{"compound": "trigonal CoAu₂In₂ intermetallic", "space_group": "P-3m1, no. 164", "method": "LDA (VWN)", "remark": "another spin order may be lower", "net moment [μB/formula unit]": 1.67}
{"compound": "BaPd2Pt6HgSi8", "space_group": "P1", "method": "PBEsol", "net moment [μB/formula unit]": 0.00}
{"compound": "tetragonal Hf₂₄ZrGe₇O₆₄", "space_group": "P-42m, no. 111", "method": "r2SCAN", "net moment [μB/formula unit]": 0.00}
{"compound": "AgCuF6", "space_group": "R-3", "method": "TASK", "net moment [μB/formula unit]": 0.00}
{"compound": "cubic Sr₂MnNbO₆ (strontium manganese niobium oxide)", "space_group": "Fm-3m, no. 225", "method": "r2SCAN", "remark": "another spin order may be lower", "net moment [μB/formula unit]": 4.0}
{"compound": "orthorhombic Li₇NBr₄", "space_group": "Imm2, no. 44", "method": "r2SCAN+rVV10", "net moment [μB/formula unit]": 0.00}
{"compound": "1T-vanadium diselenide", "method": "LDA", "net moment [μB/formula unit]": 0.58}
{"compound": "Mg3Ta2N4", "space_group": "P-3m1", "method": "r2SCAN", "remark": "the magnetic order is undecided", "net moment [μB/formula unit]": 1.28}
{"compound": "monoclinic thulium niobate", "space_group": "C2/c, no. 15", "method": "r2SCAN", "remark": "4f moments left out", "net moment [μB/formula unit]": 0.00}
{"compound": "tetragonal KLiFeBr₄ (potassium lithium iron bromide)", "space_group": "I-4, no. 82", "method": "r2SCAN+U+rVV10", "net moment [μB/formula unit]": 0.00}
{"compound": "rhombohedral TiIn₃O₆ (titanium indium oxide)", "space_group": "R3, no. 146", "method": "PBE+U", "remark": "another spin order may be lower", "net moment [μB/formula unit]": 0.64}
{"compound": "monoclinic HgMnS₂ (mercury manganese sulfide)", "space_group": "Cm, no. 8", "method": "AM05", "net moment [μB/formula unit]": 0.00}
{"compound": "LaMg3P3", "space_group": "P-31m", "method": "r2SCAN", "net moment [μB/formula unit]": 0.00}
{"compound": "tetragonal Zr₃OsC (zirconium osmium carbide)", "space_group": "P4/mmm, no. 123", "method": "r2SCAN", "net moment [μB/formula unit]": 0.00}
{"compound": "orthorhombic LiPdF₃ (lithium palladium fluoride)", "space_group": "Immm, no. 71", "method": "r2SCAN", "net moment [μB/formula unit]": 0.00}
{"compound": "orthorhombic Lu₂Rh₃Ge (lutetium rhodium germanide)", "space_group": "Cmcm, no. 63", "method": "r2SCAN", "net moment [μB/formula unit]": 0.00}
{"compound": "Th3As5S", "space_group": "Pmmn", "method": "r2SCAN", "net moment [μB/formula unit]": 0.00}
{"compound": "ilmenite-type magnesium metastannate", "space_group": "R-3, no. 148", "method": "vdW-DF3-opt2", "net moment [μB/formula unit]": 0.00}
{"compound": "Na2TiGeO5", "space_group": "P4/nmm", "method": "r2SCAN", "net moment [μB/formula unit]": 0.00}
{"compound": "cubic Mn₆IrGa intermetallic", "space_group": "Fm-3m, no. 225", "method": "r2SCAN", "remark": "the magnetic order is undecided", "net moment [μB/formula unit]": 6.39}
{"compound": "orthorhombic Fe₃NiB₄ (iron nickel boride)", "space_group": "Imm2, no. 44", "method": "LDA", "remark": "another spin order may be lower", "net moment [μB/formula unit]": 3.28}
{"compound": "triclinic Ni₂Mn₂O₅(OH)₃", "space_group": "P1, no. 1", "method": "r2SCAN+rVV10", "net moment [μB/formula unit]": 3.0}
{"compound": "CoSiN2", "space_group": "I-42d", "method": "HSE06+D3", "net moment [μB/formula unit]": 0.00}
{"compound": "tetragonal strontium disulfide", "space_group": "I4/mcm, no. 140", "method": "r2SCAN", "net moment [μB/formula unit]": 0.00}